Simulation summary

Compound  Symmetry  Case  Method  Remark  Result
sperrylite (PtAs₂)  -  (1 1 0) surface plane, top layer As, then Pt₂As₂, from the bulk band edges  DFT-HSE06  -  VBM depth below vacuum 5.16 eV
Ti2VSn  Ama2  -  DFT-r2SCAN  -  largest magnetic moment from the spin density integrated over an atomic sphere 1.81 Bohr magnetons; stabilization energy of the best altermagnetic state over the best competing magnetic state -114 meV per magnetic atom
Er-V-Sn compound ErV₆Sn₆  P6/mmm  -  DFT-r2SCAN  -  avg. Bader vol. (Er) 16.0 Å3; avg. Bader vol. (V) 13.0 Å3; avg. Bader vol. (Sn) 24.1 Å3
Pt(001)/YPO₄(100)  -  -  r²SCAN+rVV10  this method failed a lab check: a work of adhesion's change between two substrates  separation work 0.89 J m-2; adhesion work (no more than twice the surface energy of the metal) 0.89 J m-2; contact angle 130 degrees
Mg₅N₂Te₂  Pbam  (1 1 0) surface plane  r²SCAN+rVV10  -  specific surface energy 0.77 J m-2
La-Rh-Ga compound La₄RhGa  C2/c  -  DFT-r2SCAN  -  nearest-neighbour bond length d(La–Rh) 2.79 Å; nearest-neighbour bond length d(La–Ga) 3.19 Å
barium strontium titanium sulfide (BaSrTiS₄)  P2₁/m  V_Ti defect  r²SCAN+rVV10 with HSE06 band edges  further charges may be stable  zero-phonon energy for hole capture at a centre of charge +1 1.61 eV
columbite-type V₂MgO₆  Pbcn  hole self-trapping  DFT-r2SCAN  -  self-trapping energy E_ST 0.38 eV; trap level above the valence band edge 1.27 eV; structural distortion energy ΔE_dist 0.89 eV; activation energy for hopping 0.22 eV
Al₅P₄As  I4̄m2  -  GFN1-xTB (tight binding)  -  elastic tensor component C44 47.23 GPa; Poisson's ratio (Voigt–Reuss–Hill average) 0.277; Vickers hardness (empirical model) 5.460 GPa; longitudinal wave speed c_L in a polycrystal 6.743 km/s; polycrystalline shear wave velocity 3.743 km/s; θ_D from elastic constants 446.6 K
Nb-Co-Pt compound NbCoPt₂  P4/mmm  -  DFT-r2SCAN  -  L* value 82; a* value 0.00; b* value -1; C* value in CIELAB color space 1
lithium tin fluoride (Li₂SnF₆)  P4₂/mnm  (1 1 0) surface plane, top layer F (out of 3 F), then 2 F (out of 3 F) and Li₄Sn₂F₆  DFT-r2SCAN  -  filled surface-state position with respect to the VB maximum 0.65 eV; scalar surface stress ½ Tr f (positive if tensile) 0.3 N/m
potassium vanadium chloride (K₅V₃Cl₁₂)  P6̄2m  -  DFT-r2SCAN  -  Curie transition temperature 15 K; mean-field ordering temperature 99 K; Curie–Weiss temperature 99 K; total magnon bandwidth W_mag 39 meV